Calculated properties

Crystal & Symmetry & Method & Result & experimental value \\
\hline
KBiSe2 & R-3m & r2SCAN+rVV10 & ρ 5.62 g/cm^3; signed distance to the hull of all other phases (positive above) -66 meV atom⁻¹; cohesion energy 3.15 eV atom⁻¹ & - \\
YCoH$_{3}$ & Pm$\bar{3}$m & r2SCAN & ρ 5.87 g/cm^3; signed distance to the hull of all other phases (positive above) 135 meV atom⁻¹; cohesion energy 3.61 eV atom⁻¹; electronic DOS g(E$_{F}$) 0.32 per eV per atom & - \\
LiBeAs & P4/nmm & r2SCAN & ρ 3.49 g/cm^3; signed distance to the hull of all other phases (positive above) -121 meV atom⁻¹; cohesion energy 3.33 eV atom⁻¹ & density 3.41 g/cm³ (ZrSiS type, single crystal) \\
CeBr$_{3}$ & P6$_{3}$/m & r2SCAN+U & ρ 5.03 g/cm^3; signed distance to the hull of all other phases (positive above) -245 meV atom⁻¹ & density 5.1 g/cm³ (single crystal) \\
NiTe & R$\bar{3}$m & r2SCAN+rVV10 & ρ 7.37 g/cm^3; signed distance to the hull of all other phases (positive above) 26 meV atom⁻¹; cohesion energy 3.89 eV atom⁻¹; electronic DOS g(E$_{F}$) 0.68 per eV per atom & NiTe (NiAs type, P63/mmc): density 8.37 g/cm³ (powder, X-ray density); NiTe (P63/mmc): cohesive energy 660 kJ/mol, or 3.42 eV per atom (heats of formation) \\
LiNi3AlO5 & C2/m & r2SCAN+U & ρ 5.54 g/cm^3; signed distance to the hull of all other phases (positive above) 25 meV atom⁻¹ & - \\
SmMgZn4 & F-43m & PBE & ρ 6.49 g/cm^3; electronic DOS g(E$_{F}$) 0.29 per eV per atom & - \\
PrCoO$_{3}$ & P6$_{3}$mc & PBE & ρ 6.89 g/cm^3; signed distance to the hull of all other phases (positive above) 58 meV atom⁻¹ & PrCoO3 (perovskite, Pnma): density 7.575 g/cm³ (from unit-cell volume) \\